CaBiCuS<sub>3</sub> (calcium bismuth copper sulfide) in P2<sub>1</sub>/m, no. 11; HSE06+SOC; intrinsic conductivity normalised by the scattering time τ along the axis of highest σ at 600 K: 0.00023 ×10¹⁸ per Ω m s; intrinsic conductivity normalised by the scattering time τ along the axis of highest σ at 900 K: 0.016 ×10¹⁸ per Ω m s; undoped electrical conductivity over relaxation time along the second principal axis at 600 K: 4.6e-05 ×10¹⁸ per Ω m s; undoped electrical conductivity over relaxation time along the second principal axis at 900 K: 0.0031 ×10¹⁸ per Ω m s; undoped conductivity-to-relaxation-time ratio in the third most conductive principal direction at 600 K: 5.3e-06 ×10¹⁸ per Ω m s; undoped conductivity-to-relaxation-time ratio in the third most conductive principal direction at 900 K: 0.00046 ×10¹⁸ per Ω m s
TlTbSe<sub>2</sub> (thallium terbium selenide) in R-3m, no. 166; HSE06; relaxation-time-normalized electrical conductivity of the undoped crystal parallel to the a axis at 900 K: 0.00022 ×10¹⁸ per Ω m s; intrinsic c-axis conductivity per unit relaxation time (σ<sub>c</sub>/τ) at T = 900 K: 0.00032 ×10¹⁸ per Ω m s
AgCuIn<sub>2</sub>S<sub>4</sub> (silver copper indium sulfide) in I-42m, no. 121; HSE06+SOC; relaxation-time-normalized electrical conductivity of the undoped crystal parallel to the a axis at 600 K: 0.00013 ×10¹⁸ per Ω m s; relaxation-time-normalized electrical conductivity of the undoped crystal parallel to the a axis at 900 K: 0.0083 ×10¹⁸ per Ω m s; intrinsic c-axis conductivity per unit relaxation time (σ<sub>c</sub>/τ) at T = 600 K: 0.00012 ×10¹⁸ per Ω m s; intrinsic c-axis conductivity per unit relaxation time (σ<sub>c</sub>/τ) at T = 900 K: 0.0079 ×10¹⁸ per Ω m s
Sc<sub>2</sub>GeS<sub>4</sub> in Pnma, no. 62; r2SCAN+SOC; relaxation-time-normalized electrical conductivity of the undoped crystal parallel to the a axis at 900 K: 0.00077 ×10¹⁸ per Ω m s; undoped electrical conductivity over relaxation time along the b axis at 900 K: 0.0025 ×10¹⁸ per Ω m s; intrinsic c-axis conductivity per unit relaxation time (σ<sub>c</sub>/τ) at T = 900 K: 0.0011 ×10¹⁸ per Ω m s
AlTaS<sub>4</sub> (aluminum tantalum sulfide) in P2/m, no. 10; HSE06+SOC; intrinsic conductivity normalised by the scattering time τ along the axis of highest σ at 300 K: 8e-05 ×10¹⁸ per Ω m s; intrinsic conductivity normalised by the scattering time τ along the axis of highest σ at 600 K: 0.069 ×10¹⁸ per Ω m s; intrinsic conductivity normalised by the scattering time τ along the axis of highest σ at 900 K: 0.89 ×10¹⁸ per Ω m s; undoped electrical conductivity over relaxation time along the second principal axis at 300 K: 4.8e-05 ×10¹⁸ per Ω m s; undoped electrical conductivity over relaxation time along the second principal axis at 600 K: 0.030 ×10¹⁸ per Ω m s; undoped electrical conductivity over relaxation time along the second principal axis at 900 K: 0.31 ×10¹⁸ per Ω m s
La<sub>3</sub>BO<sub>3</sub>N<sub>2</sub> in Pnma, no. 62; r2SCAN+SOC; undoped electrical conductivity over relaxation time at 900 K: 0.00059 ×10¹⁸ per Ω m s
Ag<sub>2</sub>HgSiSe<sub>2</sub>S<sub>2</sub> in Fmm2, no. 42; r2SCAN+SOC (remark: The undoped crystal's own electrons and holes change the coefficient by 10 μV/K or more up to 10¹⁸ per cm³ at 600 K and up to 10¹⁹ at 900 K, and the second set's often at heavier doping and lower temperature too. Those values, of which some even have their sign reversed, hang on the gap, and on giving electrons and holes the same relaxation time. r2SCAN usually makes a gap too narrow. HSE06 gives these bands a gap of 1.08 eV); relaxation-time-normalized electrical conductivity of the undoped crystal parallel to the a axis at 300 K: 0.00031 ×10¹⁸ per Ω m s; relaxation-time-normalized electrical conductivity of the undoped crystal parallel to the a axis at 600 K: 0.065 ×10¹⁸ per Ω m s; relaxation-time-normalized electrical conductivity of the undoped crystal parallel to the a axis at 900 K: 0.48 ×10¹⁸ per Ω m s; undoped electrical conductivity over relaxation time along the b axis at 300 K: 0.00037 ×10¹⁸ per Ω m s; undoped electrical conductivity over relaxation time along the b axis at 600 K: 0.080 ×10¹⁸ per Ω m s; undoped electrical conductivity over relaxation time along the b axis at 900 K: 0.60 ×10¹⁸ per Ω m s
α-tin(II) oxide; r2SCAN+SOC (remark: The undoped crystal's own electrons and holes change the coefficient by 10 μV/K or more up to 10²⁰ per cm³ at 300 K, up to 10²⁰ at 600 K and up to 10²⁰ at 900 K, and the second set's often at heavier doping and lower temperature too. Those values, of which some even have their sign reversed, hang on the gap, and on giving electrons and holes the same relaxation time. r2SCAN usually makes a gap too narrow. HSE06 gives these bands a gap of 0.27 eV); relaxation-time-normalized electrical conductivity of the undoped crystal parallel to the a axis at 300 K: 1.2 ×10¹⁸ per Ω m s; relaxation-time-normalized electrical conductivity of the undoped crystal parallel to the a axis at 600 K: 4.4 ×10¹⁸ per Ω m s; relaxation-time-normalized electrical conductivity of the undoped crystal parallel to the a axis at 900 K: 8.4 ×10¹⁸ per Ω m s; intrinsic c-axis conductivity per unit relaxation time (σ<sub>c</sub>/τ) at T = 300 K: 0.96 ×10¹⁸ per Ω m s; intrinsic c-axis conductivity per unit relaxation time (σ<sub>c</sub>/τ) at T = 600 K: 3.3 ×10¹⁸ per Ω m s; intrinsic c-axis conductivity per unit relaxation time (σ<sub>c</sub>/τ) at T = 900 K: 6.3 ×10¹⁸ per Ω m s
CuScZrS<sub>4</sub> (copper scandium zirconium sulfide) in Imma, no. 74; HSE06+SOC; undoped electrical conductivity over relaxation time at 600 K: 0.0030 ×10¹⁸ per Ω m s; undoped electrical conductivity over relaxation time at 900 K: 0.063 ×10¹⁸ per Ω m s
Al<sub>2</sub>SbAs in I-42d, no. 122; r2SCAN+SOC; relaxation-time-normalized electrical conductivity of the undoped crystal parallel to the a axis at 900 K: 0.0013 ×10¹⁸ per Ω m s; intrinsic c-axis conductivity per unit relaxation time (σ<sub>c</sub>/τ) at T = 900 K: 0.0012 ×10¹⁸ per Ω m s
YAuSn intermetallic in P6<sub>3</sub>mc, no. 186; HSE06+SOC; undoped electrical conductivity over relaxation time at 300 K: 48 ×10¹⁸ per Ω m s; undoped electrical conductivity over relaxation time at 600 K: 50 ×10¹⁸ per Ω m s; undoped electrical conductivity over relaxation time at 900 K: 53 ×10¹⁸ per Ω m s
Pd<sub>3</sub>PtS<sub>4</sub> (palladium platinum sulfide) in P4<sub>2</sub>/m, no. 84; r2SCAN+SOC (remark: The undoped crystal's own electrons and holes change the coefficient by 10 μV/K or more up to 10¹⁹ per cm³ at 300 K, up to 10²⁰ at 600 K and up to 10²⁰ at 900 K, and the second set's often at heavier doping and lower temperature too. Those values, of which some even have their sign reversed, hang on the gap, and on giving electrons and holes the same relaxation time. r2SCAN usually makes a gap too narrow. HSE06 gives these bands a gap of 0.76 eV); undoped electrical conductivity over relaxation time at 300 K: 0.49 ×10¹⁸ per Ω m s; undoped electrical conductivity over relaxation time at 600 K: 2.6 ×10¹⁸ per Ω m s; undoped electrical conductivity over relaxation time at 900 K: 5.8 ×10¹⁸ per Ω m s
BaSn<sub>3</sub>Te<sub>4</sub> (barium tin telluride) in Cmmm, no. 65; HSE06+SOC; relaxation-time-normalized electrical conductivity of the undoped crystal parallel to the a axis at 300 K: 0.00018 ×10¹⁸ per Ω m s; relaxation-time-normalized electrical conductivity of the undoped crystal parallel to the a axis at 600 K: 0.036 ×10¹⁸ per Ω m s; relaxation-time-normalized electrical conductivity of the undoped crystal parallel to the a axis at 900 K: 0.34 ×10¹⁸ per Ω m s; undoped electrical conductivity over relaxation time along the b axis at 300 K: 0.00015 ×10¹⁸ per Ω m s; undoped electrical conductivity over relaxation time along the b axis at 600 K: 0.027 ×10¹⁸ per Ω m s; undoped electrical conductivity over relaxation time along the b axis at 900 K: 0.26 ×10¹⁸ per Ω m s
digallium pentatelluride in Cmc2<sub>1</sub>, no. 36; r2SCAN+SOC (remark: The undoped crystal's own electrons and holes change the coefficient by 10 μV/K or more up to 10¹⁹ per cm³ at 900 K, and the second set's often at heavier doping and lower temperature too. Those values hang on the gap, and on giving electrons and holes the same relaxation time. r2SCAN usually makes a gap too narrow); relaxation-time-normalized electrical conductivity of the undoped crystal parallel to the a axis at 600 K: 0.0055 ×10¹⁸ per Ω m s; relaxation-time-normalized electrical conductivity of the undoped crystal parallel to the a axis at 900 K: 0.16 ×10¹⁸ per Ω m s; undoped electrical conductivity over relaxation time along the b axis at 600 K: 0.00072 ×10¹⁸ per Ω m s; undoped electrical conductivity over relaxation time along the b axis at 900 K: 0.020 ×10¹⁸ per Ω m s; intrinsic c-axis conductivity per unit relaxation time (σ<sub>c</sub>/τ) at T = 600 K: 0.0015 ×10¹⁸ per Ω m s; intrinsic c-axis conductivity per unit relaxation time (σ<sub>c</sub>/τ) at T = 900 K: 0.044 ×10¹⁸ per Ω m s
Bi2MgO6 in P42/mnm; HSE06+SOC; undoped electrical conductivity over relaxation time at 600 K: 0.00012 ×10¹⁸ per Ω m s; undoped electrical conductivity over relaxation time at 900 K: 0.0078 ×10¹⁸ per Ω m s
Ag2AuAsS4 in I-4; HSE06+SOC; relaxation-time-normalized electrical conductivity of the undoped crystal parallel to the a axis at 600 K: 0.0013 ×10¹⁸ per Ω m s; relaxation-time-normalized electrical conductivity of the undoped crystal parallel to the a axis at 900 K: 0.042 ×10¹⁸ per Ω m s; intrinsic c-axis conductivity per unit relaxation time (σ<sub>c</sub>/τ) at T = 600 K: 0.0012 ×10¹⁸ per Ω m s; intrinsic c-axis conductivity per unit relaxation time (σ<sub>c</sub>/τ) at T = 900 K: 0.039 ×10¹⁸ per Ω m s
silver orthosilicate in P4<sub>2</sub>/n, no. 86; r2SCAN+SOC (remark: The undoped crystal's own electrons and holes change the coefficient by 10 μV/K or more up to 10¹⁸ per cm³ at 900 K, and the second set's often at heavier doping and lower temperature too. Those values hang on the gap, and on giving electrons and holes the same relaxation time. r2SCAN usually makes a gap too narrow. HSE06 gives these bands a gap of 1.84 eV); relaxation-time-normalized electrical conductivity of the undoped crystal parallel to the a axis at 600 K: 0.00058 ×10¹⁸ per Ω m s; relaxation-time-normalized electrical conductivity of the undoped crystal parallel to the a axis at 900 K: 0.024 ×10¹⁸ per Ω m s; intrinsic c-axis conductivity per unit relaxation time (σ<sub>c</sub>/τ) at T = 600 K: 0.00038 ×10¹⁸ per Ω m s; intrinsic c-axis conductivity per unit relaxation time (σ<sub>c</sub>/τ) at T = 900 K: 0.016 ×10¹⁸ per Ω m s
Ag<sub>2</sub>HgGeTeS<sub>3</sub> in Cm, no. 8; r2SCAN+SOC (remark: The undoped crystal's own electrons and holes change the coefficient by 10 μV/K or more up to 10¹⁸ per cm³ at 300 K, up to 10¹⁹ at 600 K and up to 10²⁰ at 900 K, and the second set's often at heavier doping and lower temperature too. Those values, of which some even have their sign reversed, hang on the gap, and on giving electrons and holes the same relaxation time. r2SCAN usually makes a gap too narrow. HSE06 gives these bands a gap of 0.80 eV); undoped conductivity-to-relaxation-time ratio in the third most conductive principal direction at 300 K: 0.0091 ×10¹⁸ per Ω m s; undoped conductivity-to-relaxation-time ratio in the third most conductive principal direction at 600 K: 0.31 ×10¹⁸ per Ω m s; undoped conductivity-to-relaxation-time ratio in the third most conductive principal direction at 900 K: 1.1 ×10¹⁸ per Ω m s
Mg<sub>2</sub>ZnN<sub>2</sub> (magnesium zinc nitride) in C2/m, no. 12; r2SCAN+SOC (remark: The undoped crystal's own electrons and holes change the coefficient by 10 μV/K or more up to 10¹⁹ per cm³ at 900 K, and the second set's often at heavier doping and lower temperature too. Those values hang on the gap, and on giving electrons and holes the same relaxation time. r2SCAN usually makes a gap too narrow. HSE06 gives these bands a gap of 1.71 eV); undoped electrical conductivity over relaxation time at 600 K: 0.00057 ×10¹⁸ per Ω m s; undoped electrical conductivity over relaxation time at 900 K: 0.028 ×10¹⁸ per Ω m s
Rb2SnAs2 in Ibam; r2SCAN+SOC (remark: The undoped crystal's own electrons and holes change the coefficient by 10 μV/K or more up to 10¹⁸ per cm³ at 900 K, and the second set's often at heavier doping and lower temperature too. Those values hang on the gap, and on giving electrons and holes the same relaxation time. r2SCAN usually makes a gap too narrow); undoped electrical conductivity over relaxation time at 600 K: 2e-05 ×10¹⁸ per Ω m s; undoped electrical conductivity over relaxation time at 900 K: 0.0028 ×10¹⁸ per Ω m s
Ag<sub>2</sub>TeSe<sub>2</sub>S in Cc, no. 9; r2SCAN+SOC (remark: The undoped crystal's own electrons and holes change the coefficient by 10 μV/K or more up to 10¹⁸ per cm³ at 600 K and up to 10¹⁹ at 900 K, and the second set's often at heavier doping and lower temperature too. Those values hang on the gap, and on giving electrons and holes the same relaxation time. r2SCAN usually makes a gap too narrow. HSE06 gives these bands a gap of 1.24 eV); undoped electrical conductivity over relaxation time at 600 K: 0.0057 ×10¹⁸ per Ω m s; undoped electrical conductivity over relaxation time at 900 K: 0.12 ×10¹⁸ per Ω m s
BaLaCuS<sub>3</sub> (barium lanthanum copper sulfide) in Pnma, no. 62; r2SCAN+SOC (remark: The undoped crystal's own electrons and holes change the coefficient by 10 μV/K or more up to 10¹⁸ per cm³ at 900 K, and the second set's often at heavier doping and lower temperature too. Those values hang on the gap, and on giving electrons and holes the same relaxation time. r2SCAN usually makes a gap too narrow); undoped electrical conductivity over relaxation time at 900 K: 0.0034 ×10¹⁸ per Ω m s
Ca<sub>5</sub>As<sub>4</sub> (calcium arsenide) in Cmce, no. 64; r2SCAN+SOC (remark: The undoped crystal's own electrons and holes change the coefficient by 10 μV/K or more up to 10¹⁹ per cm³ at 600 K and up to 10²⁰ at 900 K, and the second set's often at heavier doping and lower temperature too. Those values, of which some even have their sign reversed, hang on the gap, and on giving electrons and holes the same relaxation time. r2SCAN usually makes a gap too narrow. HSE06 gives these bands a gap of 0.80 eV); undoped electrical conductivity over relaxation time at 300 K: 0.00055 ×10¹⁸ per Ω m s; undoped electrical conductivity over relaxation time at 600 K: 0.14 ×10¹⁸ per Ω m s; undoped electrical conductivity over relaxation time at 900 K: 1.0 ×10¹⁸ per Ω m s
BiScSe<sub>3</sub> (bismuth scandium selenide) in R3m, no. 160; r2SCAN+SOC (remark: The undoped crystal's own electrons and holes change the coefficient by 10 μV/K or more up to 10¹⁸ per cm³ at 600 K and up to 10¹⁹ at 900 K, and the second set's often at heavier doping and lower temperature too. Those values hang on the gap, and on giving electrons and holes the same relaxation time. r2SCAN usually makes a gap too narrow. HSE06 gives these bands a gap of 0.65 eV); undoped electrical conductivity over relaxation time at 300 K: 4.3e-05 ×10¹⁸ per Ω m s; undoped electrical conductivity over relaxation time at 600 K: 0.018 ×10¹⁸ per Ω m s; undoped electrical conductivity over relaxation time at 900 K: 0.18 ×10¹⁸ per Ω m s
BaRu<sub>2</sub>Ge<sub>2</sub> (barium ruthenium germanide) in Fddd, no. 70; r2SCAN+SOC (remark: The undoped crystal's own electrons and holes change the coefficient by 10 μV/K or more up to 10²¹ per cm³ at 300 K, up to 10²¹ at 600 K and up to 10²¹ at 900 K, and the second set's often at heavier doping and lower temperature too. Those values hang on the overlap, and on giving electrons and holes the same relaxation time. HSE06 gives these bands no gap); relaxation-time-normalized electrical conductivity of the undoped crystal parallel to the a axis at 300 K: 59 ×10¹⁸ per Ω m s; relaxation-time-normalized electrical conductivity of the undoped crystal parallel to the a axis at 600 K: 65 ×10¹⁸ per Ω m s; relaxation-time-normalized electrical conductivity of the undoped crystal parallel to the a axis at 900 K: 75 ×10¹⁸ per Ω m s; undoped electrical conductivity over relaxation time along the b axis at 300 K: 81 ×10¹⁸ per Ω m s; undoped electrical conductivity over relaxation time along the b axis at 600 K: 86 ×10¹⁸ per Ω m s; undoped electrical conductivity over relaxation time along the b axis at 900 K: 94 ×10¹⁸ per Ω m s
Ge<sub>2</sub>S<sub>3</sub> in Pnma, no. 62; HSE06+SOC; relaxation-time-normalized electrical conductivity of the undoped crystal parallel to the a axis at 600 K: 0.00091 ×10¹⁸ per Ω m s; relaxation-time-normalized electrical conductivity of the undoped crystal parallel to the a axis at 900 K: 0.034 ×10¹⁸ per Ω m s; undoped electrical conductivity over relaxation time along the b axis at 600 K: 0.0013 ×10¹⁸ per Ω m s; undoped electrical conductivity over relaxation time along the b axis at 900 K: 0.054 ×10¹⁸ per Ω m s; intrinsic c-axis conductivity per unit relaxation time (σ<sub>c</sub>/τ) at T = 600 K: 0.00058 ×10¹⁸ per Ω m s; intrinsic c-axis conductivity per unit relaxation time (σ<sub>c</sub>/τ) at T = 900 K: 0.023 ×10¹⁸ per Ω m s
Ba<sub>4</sub>SbPO in I4mm, no. 107; r2SCAN+SOC (remark: The undoped crystal's own electrons and holes change the coefficient by 10 μV/K or more up to 10¹⁸ per cm³ at 900 K, and the second set's often at heavier doping and lower temperature too. Those values hang on the gap, and on giving electrons and holes the same relaxation time. r2SCAN usually makes a gap too narrow. HSE06 gives these bands a gap of 1.07 eV); undoped electrical conductivity over relaxation time at 600 K: 0.00096 ×10¹⁸ per Ω m s; undoped electrical conductivity over relaxation time at 900 K: 0.025 ×10¹⁸ per Ω m s
AgMg<sub>2</sub>GaTe<sub>4</sub> (silver magnesium gallium telluride) in I-42m, no. 121; r2SCAN+SOC; relaxation-time-normalized electrical conductivity of the undoped crystal parallel to the a axis at 900 K: 0.00037 ×10¹⁸ per Ω m s; intrinsic c-axis conductivity per unit relaxation time (σ<sub>c</sub>/τ) at T = 900 K: 0.00029 ×10¹⁸ per Ω m s
KCuZrSe<sub>3</sub> (potassium copper zirconium selenide) in Cmcm, no. 63; r2SCAN+SOC (remark: The undoped crystal's own electrons and holes change the coefficient by 10 μV/K or more up to 10¹⁹ per cm³ at 600 K and up to 10¹⁹ at 900 K, and the second set's often at heavier doping and lower temperature too. Those values hang on the gap, and on giving electrons and holes the same relaxation time. r2SCAN usually makes a gap too narrow. HSE06 gives these bands a gap of 0.96 eV); relaxation-time-normalized electrical conductivity of the undoped crystal parallel to the a axis at 300 K: 0.00081 ×10¹⁸ per Ω m s; relaxation-time-normalized electrical conductivity of the undoped crystal parallel to the a axis at 600 K: 0.25 ×10¹⁸ per Ω m s; relaxation-time-normalized electrical conductivity of the undoped crystal parallel to the a axis at 900 K: 2.0 ×10¹⁸ per Ω m s; undoped electrical conductivity over relaxation time along the b axis at 300 K: 2.7e-05 ×10¹⁸ per Ω m s; undoped electrical conductivity over relaxation time along the b axis at 600 K: 0.0043 ×10¹⁸ per Ω m s; undoped electrical conductivity over relaxation time along the b axis at 900 K: 0.024 ×10¹⁸ per Ω m s
BeCdSn<sub>2</sub>As<sub>4</sub> (beryllium cadmium tin arsenide) in I-42m, no. 121; HSE06+SOC; undoped electrical conductivity over relaxation time at 300 K: 1e-05 ×10¹⁸ per Ω m s; undoped electrical conductivity over relaxation time at 600 K: 0.012 ×10¹⁸ per Ω m s; undoped electrical conductivity over relaxation time at 900 K: 0.18 ×10¹⁸ per Ω m s
CdZnTeSe in Cc, no. 9; HSE06+SOC; intrinsic conductivity normalised by the scattering time τ along the axis of highest σ at 900 K: 0.00019 ×10¹⁸ per Ω m s; undoped electrical conductivity over relaxation time along the second principal axis at 900 K: 0.00017 ×10¹⁸ per Ω m s; undoped conductivity-to-relaxation-time ratio in the third most conductive principal direction at 900 K: 0.00017 ×10¹⁸ per Ω m s
HfZr<sub>2</sub>Pt<sub>4</sub>Sb<sub>4</sub> (hafnium zirconium platinum antimonide) in I-42m, no. 121; r2SCAN+SOC (remark: The undoped crystal's own electrons and holes change the coefficient by 10 μV/K or more up to 10¹⁸ per cm³ at 900 K, and the second set's often at heavier doping and lower temperature too. Those values hang on the gap, and on giving electrons and holes the same relaxation time. HSE06 gives these bands a gap of 1.15 eV); undoped electrical conductivity over relaxation time at 600 K: 0.00053 ×10¹⁸ per Ω m s; undoped electrical conductivity over relaxation time at 900 K: 0.022 ×10¹⁸ per Ω m s